Calculated properties

Calculations on Ge3As4 in P-43m with PET-OMAD-S (machine-learned potential) yield a unit-cell volume of 158.7 Å³, a number of formula units Z of 1 and a volume per atom of 22.67 Å³. Calculations on ZrCr6Ge6 in P6/mmm with PET-OMat-S (machine-learned potential) yield a unit-cell volume (13 atoms) of 182.8 Å³ and a volume per atom of 14.06 Å³. Calculations on zincospiroffite (Zn2Te3O8) with r²SCAN+rVV10 yield a unit-cell volume (Z = 4) of 748.3 Å³ and a volume per atom of 14.39 Å³. With r2SCAN meta-GGA, we obtain for β-SrSi2 in I41/amd a unit-cell volume (12 atoms) of 273.2 Å³. With r2SCAN meta-GGA, we obtain for Zn4B6O13 in I-43m a unit-cell volume (Z = 2) of 416.3 Å³. Calculations on NaCaHfNbO6 in F-43m with DFT-LDA yield a unit-cell volume (40 atoms) of 502.9 Å³ and a volume per atom of 12.57 Å³. With r²SCANh, we obtain for Mg16Ge7Si8CN32 in Cm a unit-cell volume of 1384 Å³ and a number of atoms in the cell of 128. With r2SCAN meta-GGA, we obtain for KRh6Sn4 in P-6m2 a unit-cell volume of 203.5 Å³ and a number of atoms in the cell of 11. With r2SCAN meta-GGA, we obtain for FeCuAl in P4/nmm a unit-cell volume of 73.92 Å³, a number of formula units Z of 2 and a volume per atom of 12.32 Å³. Calculations on NaAgOs2O6 in C2/c with r2SCAN meta-GGA yield a unit-cell volume of 525.2 Å³ and a number of formula units Z of 4. With PET-MAD-S 1.6 (machine-learned potential), we obtain for HfAgGe2 in P4/nmm a unit-cell volume (8 atoms) of 140.8 Å³ and a volume per atom of 17.60 Å³. With r2SCAN meta-GGA, we obtain for Cd2Nb2O7 (cadmium pyroniobate) in I-42d a unit-cell volume of 561.9 Å³, a number of formula units Z of 4 and a volume per atom of 12.77 Å³. With r2SCAN meta-GGA, we obtain for Ag2CuSn2 in I4mm a unit-cell volume of 198.8 Å³ and a number of atoms in the cell of 10. With PET-OMat-S (machine-learned potential), we obtain for Pd3Ni3GeSi2 in Pm a unit-cell volume (Z = 1) of 118.7 Å³ and a volume per atom of 13.19 Å³. With r2SCAN meta-GGA, we obtain for CeRhSb in F-43m a unit-cell volume (12 atoms) of 286.6 Å³. With r2SCAN meta-GGA, we obtain for CoNiRh in P21/m a unit-cell volume (6 atoms) of 71.70 Å³. Calculations on Ta5V in P4/mmm with GGA-PBEsol yield a unit-cell volume of 101.4 Å³ and a number of formula units Z of 1. With LAK, we obtain for Ni3Si2 in P-6m2 a unit-cell volume (5 atoms) of 60.79 Å³. Calculations on In2Sn3S7 in P21/m with r2SCAN meta-GGA yield a unit-cell volume (Z = 2) of 557.0 Å³. Calculations on WSnS4 in Cm with rev-vdW-DF2 yield a unit-cell volume of 248.8 Å³ and a number of formula units Z of 2. Calculations on Al3MoRu2 in P4/mmm with r2SCAN meta-GGA yield a unit-cell volume (Z = 1) of 83.36 Å³. Calculations on antiperovskite Li3OF in Pm-3m with SevenNet-0 (machine-learned potential) yield a unit-cell volume of 49.52 Å³ and a number of atoms in the cell of 5. With TM, we obtain for Ca2OTe in I-42d a unit-cell volume of 384.3 Å³, a number of formula units Z of 4 and a volume per atom of 24.02 Å³. Calculations on Mg(ClO2)2 in C2/c with r²SCAN+rVV10 yield a unit-cell volume (Z = 4) of 393.4 Å³.